## K2TaH7 [C2/c]
DFT-r2SCAN results
hull distance: 0.0 meV atom⁻¹
cohesive energy: 2.92 eV atom⁻¹
crystal density: 3.90 g/cc
DFT+SOC formation energy: -0.314 eV atom⁻¹

## C5H7CdCl2NO2 [P212121]
r2SCAN+rVV10 shifted to the HSE06 gap results
direct absorption edge (α = 1 μm⁻¹): 4.64 eV
theoretical absorption onset energy minus bandgap: 0.05 eV
direct absorption edge (α = 10 μm⁻¹): 4.73 eV
α at 589 nm (direct transitions only): 0.00 per μm
maximum theoretical PV efficiency for a 0.5-micrometer-thick absorber (direct absorption only): 0.0 %

## AuGeP [C2], at 600 K
DFT-r2SCAN results
phonon frequency at which cumulative κ_lat reaches 50% of the total: 48 cm-1
phonon frequency at which cumulative κ_lat reaches 90% of the total: 82 cm-1

## BaPtO3 [P63mc]
DFT-r2SCAN results
B/G ratio: 2.56
compressional wave velocity: 3.66 km/s
transverse wave speed cT: 1.85 km/s
average speed of sound: 2.08 km/s
Debye temperature TD: 247 K
κ_min: 0.65 W m⁻¹ K⁻¹

## Hf3AuGa3 [C2/m]
DFT-r2SCAN results
ρλ along the worst axis: 24.2 ×10⁻¹⁶ Ω m²

## Sr2AuIn7 [P4mm]
DFT-r2SCAN results
wavelength of the reflectance dip: 520 nm
dip reflectance: 61 %

## Imm2 Cu2SnTe3(010) on Fd-3m Ca2Ta2O7(110)
r2SCAN+rVV10 results
shortest film–substrate distance: 1.98 Å
interface dipole potential step ΔV: 0.189 eV

## MnB2O4 [C2/c], calculated at 600 K
r2SCAN+U results
median mean free path Λ of thermal energy carriers: 3.1 nm
κ-weighted median phonon speed: 3.7 km/s
thermal-conductivity-weighted median phonon lifetime: 1.1 ps

## triclinic perovskite BiNiO3, calculated at 300 K
r2SCAN+U results
κL along a: 3.5 W m⁻¹ K⁻¹
lattice thermal conductivity along [010]: 3.0 W m⁻¹ K⁻¹
lattice thermal conductivity along [001]: 3.0 W m⁻¹ K⁻¹

## Y2In2Al [P4/mbm]
DFT-r2SCAN results
R at λ = 450 nm: 51 %
R at λ = 550 nm: 54 %
R at λ = 633 nm: 54 %
R at λ = 650 nm: 54 %

## Nd2O2(CN2) [P-3m1]
DFT-r2SCAN results
remark: 4f levels left out
hull distance: 0.0 meV atom⁻¹
crystal density: 5.44 g/cc

## Ni6Pd2Pt [P42/mnm]
DFT-HSE06 results
theoretical band gap: 0.00 eV